Calculated properties

WNiB2 (Pnma, orthorhombic)
functional: r2SCAN meta-GGA
energy above hull: 32 meV/atom
cohesive energy: 6.59 eV/atom
states at Fermi level: 0.22 per eV per atom
unenhanced Sommerfeld coefficient: 2.08 mJ/(mol K²)
density: 12.07 g/cm³
formation energy with spin-orbit coupling: -0.325 eV/atom

Al4NbGa3 (I4/mmm, tetragonal)
functional: PBEsol+DMFT
electronic heat capacity coefficient γ: 6.864 mJ/(mol K²)

silica (SiO2) (C222_1, orthorhombic)
functional: r2SCAN meta-GGA
lowest optical phonon at the zone centre (negative if imaginary): 52.48 cm⁻¹
mean linear thermal expansion coefficient at 300 K: 22.37 10⁻⁶/K
mean Grüneisen parameter at 300 K: 0.755
heat capacity at constant pressure at 300 K: 45.09 J/(mol K)
entropy at 298.15 K: 46.86 J/(mol K)
measured: SiO2 (amorphous): linear thermal expansion coefficient = 0.5 10⁻⁶/K (300 K), heat capacity = 43.8 J/(mol K) (273 to 373 K); SiO2 (phase not stated): standard entropy = 41.84 J/(mol K) (298 K); SiO2 (α-quartz, P3121): Grüneisen parameter = 0.668 (293 K, from measured expansion, bulk modulus and heat capacity)

C14 TiCr2
functional: PBEsol+DMFT
electronic heat capacity coefficient γ: 4.848 mJ/(mol K²)

ZrCuSi2 (I4/mmm)
functional: r2SCAN meta-GGA
energy above hull: 89 meV/atom
cohesive energy: 5.20 eV/atom
states at Fermi level: 0.29 per eV per atom
unenhanced Sommerfeld coefficient: 2.76 mJ/(mol K²)
density: 5.65 g/cm³

La3Al2 (Immm, orthorhombic)
functional: r2SCAN meta-GGA
energy above hull: 10 meV/atom
cohesive energy: 4.17 eV/atom
states at Fermi level: 0.62 per eV per atom
unenhanced Sommerfeld coefficient: 7.35 mJ/(mol K²)
density: 5.34 g/cm³

Ti4SnSb (I4mm)
functional: r2SCAN meta-GGA
energy above hull: 21 meV/atom
cohesive energy: 4.54 eV/atom
states at Fermi level: 0.53 per eV per atom
unenhanced Sommerfeld coefficient: 7.50 mJ/(mol K²)
density: 6.28 g/cm³
formation energy with spin-orbit coupling: -0.445 eV/atom

Ca6Pd5Cu (Immm, orthorhombic)
functional: r2SCAN meta-GGA
energy above hull: 48 meV/atom
cohesive energy: 3.64 eV/atom
states at Fermi level: 0.26 per eV per atom
unenhanced Sommerfeld coefficient: 7.4 mJ/(mol K²)
density: 5.36 g/cm³